Within Meep, on r²SCAN+rVV10, Y3HgTe2 in Immm is found to have a wire-grid extinction ratio at 365 nm of 20.1 dB and a wire-grid transmittance at 365 nm of 66 %.
Within Meep, on r²SCAN, Mo2CuGa2Al3 in P-4m2 (gap: HSE06, wavelength: 365, period: 100, width: 30, height: 150) is found to have a wire-grid extinction ratio at 365 nm of 52.7 dB and a wire-grid transmittance at 365 nm of 59 %.